{"compound": "La2Si2O7", "space_group": "P21/c", "system": "holes", "method": "HSE06 with spin–orbit coupling", "S (300 K, doping 1e+18 cm⁻³) [μV K⁻¹]": 628, "S (300 K, doping 1e+19 cm⁻³) [μV K⁻¹]": 430, "S (300 K, doping 1e+20 cm⁻³) [μV K⁻¹]": 241, "S (300 K, doping 1e+21 cm⁻³) [μV K⁻¹]": 110}
{"compound": "Na2Zn2O3", "space_group": "P21/c", "system": "p-type transport", "method": "HSE06 with spin–orbit coupling", "S (300 K, doping 1e+18 cm⁻³) [μV K⁻¹]": 524, "S (300 K, doping 1e+19 cm⁻³) [μV K⁻¹]": 329, "S (300 K, doping 1e+20 cm⁻³) [μV K⁻¹]": 161, "S (300 K, doping 1e+21 cm⁻³) [μV K⁻¹]": 78}
{"compound": "SrCuSeF", "space_group": "P4/nmm", "system": "p-type transport", "method": "r²SCAN with spin–orbit coupling", "S (300 K, doping 1e+18 cm⁻³) [μV K⁻¹]": 589, "S (300 K, doping 1e+19 cm⁻³) [μV K⁻¹]": 392, "S (300 K, doping 1e+20 cm⁻³) [μV K⁻¹]": 209, "S (300 K, doping 1e+21 cm⁻³) [μV K⁻¹]": 71}
{"compound": "IrAsSe", "space_group": "Pca21", "system": "electron carriers", "method": "r²SCAN with spin–orbit coupling", "S (300 K, doping 1e+18 cm⁻³) [μV K⁻¹]": -447, "S (300 K, doping 1e+19 cm⁻³) [μV K⁻¹]": -253, "S (300 K, doping 1e+20 cm⁻³) [μV K⁻¹]": -93, "S (300 K, doping 1e+21 cm⁻³) [μV K⁻¹]": -53}